PtSiS (P2_13, cubic), temperature: 300 | Boltzmann equation in PET-MAD, on a structure that the potential relaxed and DFT didn't | relative weight of the Wigner coherence term in κ_lat at 300 K (BTE with an ML interatomic potential) 0.0 % | four-phonon scattering fraction for heat-carrying phonons at 300 K (BTE, MLIP) 5 % | phonon MFP at 50% of cumulative κL at 300 K from the Boltzmann transport equation with an MLIP 227.9 nm